Computed values

Q: What does r²SCAN give for HgPd2PtO6 (No. 65)?
A: The sunlight absorbed by an opaque piece is 55 %, the daylight through a 10 nm film is 30 %, the width of hyperbolic range is 0.00 eV and the mean interband ε2 from 800 to 2500 nm is 12.

Task: estimate the r²SCAN result for Pb4ZrTi3O12 (I4mm).
Answer: energy above hull 17 meV/atom, cohesive energy 5.83 eV/atom, density 7.77 g/cm³ and formation energy with spin-orbit coupling -2.513 eV/atom

Task: estimate the r²SCAN result for BaTaO3 (No. 221).
Answer: highest mode slope 7.2 cm-1/GPa, highest mode Gruneisen parameter 2.54, least Gruneisen parameter of modes from 50 cm-1 0.58 and bulk modulus 195 GPa

Task: estimate the r²SCAN result for Ta3MoMn2 (No. 123).
Answer: log moment slope with log volume 11.5 and hydrostatic bulk modulus 242 GPa

Q: What does LDA give for MnIrCoAl (P4/nmm)?
A: The calculated band gap is 0.0 eV.

Task: estimate the r²SCAN+U+rVV10 result for NaAgFeCl5 (No. 15).
Answer: formation energy -1.1 eV per atom

Q: What does r²SCAN give for CaNiGa6 (No. 123) (remark: metallic, and in good metals electrons carry most of the heat)?
A: The electronic thermal conductivity by Wiedemann Franz at 300 K is 52 W/(m K), the bulk over shear modulus is 2.13, the longitudinal sound speed is 4.61 km/s, the transverse sound speed is 2.48 km/s, the mean sound speed is 2.76 km/s, the Debye temperature is 316 K and the minimum lattice thermal conductivity is 0.79 W/(m K).

Q: What does r²SCAN+rVV10 give for rhombohedral RbSmS2(10-14)/tetragonal CdZnTe2(112) [zincblende (110)]?
A: The work of separation is 0.415 J/m², the shortest distance across is 2.58 Å and the interface dipole is -1.09 eV.

Task: estimate the an optimally tuned hybrid with spin-orbit coupling result for delafossite CuAlO2 (No. 166).
Answer: calculated band gap 4.0 eV

Task: estimate the r²SCAN result for Y3Mg3CuAg2 (No. 189).
Answer: mean Bader charge (Y) 1.54 e, mean Bader charge (Mg) 1.22 e, mean Bader charge (Cu) -3.13 e and mean Bader charge (Ag) -2.57 e

Q: What does r²SCAN give for Li2NpCl6 (P42/mnm)?
A: The electron density of states mass is 19 m_e, the effective density of conduction states at 300 K is 2.1e+21 per cm³, the distance to the next conduction band of its spin is 0.00 eV, the hole mass is 13 m_e, the hole density of states mass is 8.4 m_e and the effective density of valence states at 300 K is 6.1e+20 per cm³.

Task: estimate the r²SCAN with HSE06 band edges result for Lu on the vanadium site (Lu_V) in zircon-type LuVO4.
Answer: unpaired electrons (charge -1) 1 and unpaired electrons (charge -2) 0.00